DFT results

We ran r2SCAN+rVV10 on the rhombohedral Pd20Te7(01-12)/cubic indium antimonide (110) interface (remark: this method failed a lab check: work of separation) and found that its W_sep is 1.59 J m-2. When WTeSe (P63mc) is calculated with r2SCAN+rVV10, without spin-orbit coupling, at 300 K, the conduction-band density of states effective mass is 1.63 mₑ and the density of states effective mass of holes m_dh is 0.98 mₑ. When the 99Ru Mössbauer effect in Fe2RuRh9 (P4/mmm) is calculated with r2SCAN, the Ru isomer shift δ (vs. Ru metal) is -0.08 mm/s, the electric quadrupole interaction parameter eQV_zz for ruthenium is -0.06 mm/s, the electric field gradient V_zz at Ru is -0.74 ×10²¹ V/m² and the asymmetry parameter η of the Ru EFG tensor is 0.00. We ran r2SCAN + spin-orbit coupling on free carriers (electrons) in Ba6OSe3S2 (C2/m) and found that its thermoelectric power at 300 K and a carrier density of 1e+18 cm⁻³ is -470 μV/K, its thermoelectric power at 300 K and a carrier density of 1e+19 cm⁻³ is -282 μV/K, its thermoelectric power at 300 K and a carrier density of 1e+20 cm⁻³ is -128 μV/K and its thermoelectric power at 300 K and a carrier density of 1e+21 cm⁻³ is -30 μV/K. When SrBiMn2O6 (Cm) is calculated with r2SCAN+U, the C44 is 95.3 GPa, the C55 is 84.5 GPa, the C66 is 89.8 GPa, the C15 is -18.2 GPa, the C25 is -5.9 GPa and the C35 is -10.5 GPa. When La2Co2P2N (C2/m) is calculated with r2SCAN + spin-orbit coupling, the N orbital moment for magnetization along the b axis is 0.003 μ_B. When Y5Ag2 (C2/c) is calculated with r2SCAN, the occupation n_4d per Y atom is 2.1, the occupied Y 4d band center relative to the Fermi level is -1.06 eV, the occupation n_4d per Ag atom is 9.7 and the occupied Ag 4d band center relative to the Fermi level is -5.36 eV. When the cubic lithium chloride (100)/layered antiperovskite Na4OI2(001) interface is calculated with r2SCAN+rVV10 with HSE06 band edges, the valence-band edge of LiCl above that of Na4OI2 is -2.71 eV and the conduction-band edge of LiCl above that of Na4OI2 is 1.46 eV. We ran rev-vdW-DF2 on Sb2SSeTe (C2/m) ((100) biaxial strain, ε = -1%) and found that its lattice constant a is 19.75 angstrom, its length of lattice vector b is 4.050 angstrom, its c-axis lattice parameter is 7.011 angstrom, its ρ is 5.740 g/cm3, its ⟨d_NN⟩ is 2.850 angstrom and its minimum first-shell distance around Te is 2.968 angstrom. We ran r2SCAN on Y2CuB2 (Cmmm) and found that its real part of the dielectric constant at a wavelength of 633 nm is 1.4 and its Im(ε) at 633 nm is 7.3. When Y2Te2S (C2/c) is calculated with r2SCAN+rVV10, the computed E_g^dir is 1.09 eV. When MgFe2Pd9 (P4/mmm) is calculated with r2SCAN, the m(Fe) is 3.53 μ_B. We ran r2SCAN+rVV10 on InGaHfCl6 (P312) and found that its energy above the hull (EAH) is 71 meV atom⁻¹, its cohesive energy of the solid is 3.84 eV per atom, its ρ is 3.49 g/cm3 and its formation enthalpy with spin-orbit coupling is -1.591 eV per atom. We ran HSE06 on GaGeSbSe4 (R3m) (remark: doubtful: it includes the strain energy of another functional's geometry) and found that its enthalpy of formation is -0.29 eV per atom. We ran HSE06 on Rb2OsCl4F2 (I4/mmm) and found that its computed bandgap is 2.17 eV. When K2LiInBi2 (Ibam) is calculated with r2SCAN+rVV10, the ΔE(VB1–VB2) is 0.05 eV.